Computed values

[DFT (r2SCAN)] CsYMnSe3 in Cmcm, orthorhombic: unit-cell volume = 747.6 Å³, number of formula units Z = 4
[DFT (r2SCAN)] Ga4PAsSb2 in Cm, monoclinic: cell volume = 401.5 Å³, number of formula units Z = 2
[r²SCAN+D3(BJ)-ATM] silver aluminum diselenide in P-4m2, tetragonal: cell volume V = 97.11 Å³, number of atoms in the cell = 4
[r²SCAN+rVV10] KAg in R-3m, rhombohedral: unit cell volume (hexagonal axes) = 487.2 Å³, number of atoms in the cell = 12